Within hybrid DFT (HSE06), N on O's site in Sn3O4 (P42/mbc) (site 8h at 0.1 0.62 0) (remark: further charges may be stable) is found to have a transition level above valence band (0/-1) of 0.45 eV and a transition level below conduction band (0/-1) of 1.90 eV.
Within hybrid DFT (HSE06), a substitutional F impurity at the O site (F$_\text{O}$) in alpha-Ga$_4$GeO$_8$ (C2/m) (Wyck. 4i, x/a = 0.16, y/b = 0, z/c = 0.22) is found to have a transition level above valence band (+1/0) of 4.23 eV and a transition level below conduction band (+1/0) of 0.04 eV.
A Te self-interstitial (Te$_\text{i}$) in ordered ZnTe$_{0.125}$Se$_{0.875}$ (F$\bar{4}$3m) was studied in hybrid DFT (HSE06), where its transition level above valence band (+2/+1) equals 0.39 eV and its transition level below conduction band (+2/+1) equals 1.69 eV.
Zr on In's site in wurtzite InAs (P63mc) was studied in hybrid DFT (HSE06), where its transition level above valence band (+1/0) equals 0.47 eV and its transition level below conduction band (+1/0) equals 0.00 eV.
A substitutional C impurity at the O site (C$_\text{O}$) in Sr$_2$Ge$_3$O$_8$ (C2/m) (Wyck. 4i, x/a = 0.09, y/b = 0, z/c = 0.4) was studied in hybrid DFT (HSE06), where its transition level above valence band (+4/+2) equals 2.77 eV, its transition level below conduction band (+4/+2) equals 1.89 eV, its transition level above valence band (+2/+1) equals 2.77 eV, its transition level below conduction band (+2/+1) equals 1.89 eV, its transition level above valence band (-1/-2) equals 3.82 eV and its transition level below conduction band (-1/-2) equals 0.84 eV.
Within DD-RSH-CAM, Al on Si's site in Ge3SiO8 (P3221) (remark: further charges may be stable) is found to have a transition level above valence band (0/-1) of 3.49 eV and a transition level below conduction band (0/-1) of 5.60 eV.
Within hybrid DFT (HSE06), a Si-site vacancy (V$_\text{Si}$) in 4H-SiC (remark: v_Si(+1) can rearrange into a lower defect; v_Si can rearrange into a lower defect; at or just beyond a band edge in HSE06) is found to have a transition level above valence band (+1/0) of 0.00 eV and a transition level below conduction band (+1/0) of 3.14 eV.
A Cl-site vacancy (V$_\text{Cl}$) in InSb$_2$S$_4$Cl (C2/m) was studied in DD-RSH-CAM (remark: further charges may be stable), where its transition level above valence band (+1/-1) equals 2.23 eV and its transition level below conduction band (+1/-1) equals 0.08 eV.
Within r2SCAN+rVV10 with HSE06 band edges, a substitutional N impurity at the S site (N$_\text{S}$) in Pd$_3$P$_2$S$_8$ (P$\bar{3}$m1) (Wyck. 6i, x/a = 0.18, y/b = 0.82, z/c = 0.19) is found to have a transition level above valence band (+1/0) of 0.28 eV, a transition level below conduction band (+1/0) of 2.31 eV, a transition level above valence band (0/-1) of 1.17 eV and a transition level below conduction band (0/-1) of 1.43 eV.
Interstitial O in Rb2Cd(SeO3)2 (R-3m) was studied in r2SCAN with HSE06 band edges (remark: further charges may be stable), where its transition level above valence band (0/-1) equals 3.94 eV, its transition level below conduction band (0/-1) equals 1.50 eV, its transition level above valence band (-1/-2) equals 4.12 eV and its transition level below conduction band (-1/-2) equals 1.33 eV.
Interstitial H in cotunnite HfO2 (Pnma) was studied in r2SCAN with HSE06 band edges, where its transition level above valence band (+1/-1) equals 3.85 eV and its transition level below conduction band (+1/-1) equals 1.13 eV.
A Ga self-interstitial (Ga$_\text{i}$) in Ga$_4$SiO$_8$ (C2/m) was studied in hybrid DFT (HSE06), where its transition level above valence band (+3/+1) equals 2.81 eV and its transition level below conduction band (+3/+1) equals 1.78 eV.
Within DD-RSH-CAM, a substitutional S impurity at the F site (S$_\text{F}$) in Te$_2$O$_3$F$_2$ (P$\bar{1}$) (Wyck. 2i, x/a = 0.18, y/b = 0.46, z/c = 0.71) (remark: further charges may be stable) is found to have a transition level above valence band (+3/+1) of 2.19 eV, a transition level below conduction band (+3/+1) of 3.64 eV, a transition level above valence band (+1/0) of 2.52 eV, a transition level below conduction band (+1/0) of 3.31 eV, a transition level above valence band (0/-1) of 2.60 eV and a transition level below conduction band (0/-1) of 3.24 eV.
Cl on O's site in MgTi2O2(PO4)2 (P21/c) (site 4e at 0.23 0.16 1.0) was studied in hybrid DFT (HSE06) (remark: further charges may be stable), where its transition level above valence band (+1/0) equals 3.68 eV and its transition level below conduction band (+1/0) equals 1.39 eV.
Within DD-RSH-CAM, a substitutional P impurity at the Si site (P$_\text{Si}$) in olivine-type Ca$_2$SiS$_4$ (remark: further charges may be stable) is found to have a transition level above valence band (+1/-1) of 3.35 eV, a transition level below conduction band (+1/-1) of 1.93 eV, a transition level above valence band (-1/-3) of 4.91 eV and a transition level below conduction band (-1/-3) of 0.37 eV.
A Ga-site vacancy (V$_\text{Ga}$) in ordered Ga$_{0.5}$Al$_{0.5}$Sb (I$\bar{4}$2d) was studied in hybrid DFT (HSE06), where its transition level above valence band (-1/-2) equals 0.52 eV, its transition level below conduction band (-1/-2) equals 0.90 eV, its transition level above valence band (-2/-3) equals 0.89 eV and its transition level below conduction band (-2/-3) equals 0.52 eV.